## Hf2WN3 (Immm)
DFT (r2SCAN) results
lowest optical phonon at the zone centre (negative if imaginary): -115.6 cm⁻¹

## ZnMg₂SeS₂ (#36)
DFT (r2SCAN) results
rms displacement along one axis at 0 K (Mg): 0.060 Å
rms displacement along one axis at 0 K (Zn): 0.049 Å
rms displacement along one axis at 0 K (Se): 0.044 Å
rms displacement along one axis at 0 K (S): 0.053 Å

## WMo3Te6Se2 (P-6m2)
r2SCAN with spin–orbit coupling results
remark: The undoped crystal's own electrons and holes change the coefficient by 10 μV/K or more up to 10¹⁹ per cm³ at 600 K and up to 10²⁰ at 900 K, and the second set's often at heavier doping and lower temperature too. Those values, of which some even have their sign reversed, hang on the gap, and on giving electrons and holes the same relaxation time. r2SCAN usually makes a gap too narrow
undoped conductivity over relaxation time (300 K): 0.00074 ×10¹⁸ per Ω m s
undoped conductivity over relaxation time (600 K): 0.11 ×10¹⁸ per Ω m s
undoped conductivity over relaxation time (900 K): 0.68 ×10¹⁸ per Ω m s

## Cu₂Bi₂CaO₄Se₂ (#139)
r2SCAN+rVV10 results
unscreened plasma energy of free electrons: 2.68 eV
least unscreened plasma energy over polarisations: 1.20 eV
lowest plasmon: 1.53 eV
width of clear window above plasmon: 0.00 eV
sunlight absorbed by an opaque piece: 71 %
daylight through a 10 nm film: 81 %

## Al₂RuZr₆ (#189)
DFT (r2SCAN) results
field gradient Vzz (Ru): 14.4 ×10²¹ V/m²
field gradient's asymmetry (Ru): 0.00
quadrupole coupling size (Ru): 160 MHz
highest NQR line (Ru): 48.1 MHz
field gradient Vzz (Al): 3.28 ×10²¹ V/m²
field gradient's asymmetry (Al): 0.00

## In2SbP (I-42d), electrons
r2SCAN with spin–orbit coupling results
remark: The undoped crystal's own electrons and holes change the coefficient by 10 μV/K or more up to 10¹⁸ per cm³ at 900 K, and the second set's often at heavier doping and lower temperature too. Those values hang on the gap, and on giving electrons and holes the same relaxation time. r2SCAN usually makes a gap too narrow. HSE06 gives these bands a gap of 0.69 eV
Seebeck coefficient at 300 K (doping 1e+18 per cm³): -115 μV/K
Seebeck coefficient at 300 K (doping 1e+19 per cm³): -38 μV/K

## LiRb₂NF₆ (#225)
DFT-PBEsol results
energy of formation: -1.62 eV per atom

## Pd₂IrSr₈ (#12)
r2SCAN+rVV10 results
volume: 41.4 Å³ per atom

## EuLiAsS₃ (#14)
hybrid DFT (HSE06) results
electronic permittivity: 5.92
refractive index: 2.43
birefringence: 0.234
reflectance below the gap: 0.174
electronic polarisability: 19.3 Å³ per formula unit

## diamond (carbon), nearest-neighbor Mg_C–Sn_C pair
DFT (r2SCAN) results
transition level above valence band (+2/+1): -0.25 eV
transition level above valence band (+1/0): 0.51 eV
transition level above valence band (0/-1): 4.09 eV
transition level above valence band (-1/-2): 4.65 eV

## Mg₂Na₁₄O₉ (#147)
DFT (r2SCAN) results
electrons per atom (filled shells, O 2p): 5.4
band centre from the valence band top (filled shells, O 2p): -0.73 eV

## MgPbO₃ (#161)
hybrid DFT (HSE06) results
computed band gap: 2.07 eV